{"compound": "ScAl2CON", "space_group": "R-3m, No. 166", "method": "AFQMC on the volume (with the RPA's size correction)", "AFQMC bulk modulus [GPa]": 188, "AFQMC equilibrium volume [A^3/atom]": 11.18, "relative AFQMC correction to the equilibrium volume [%]": 0.5}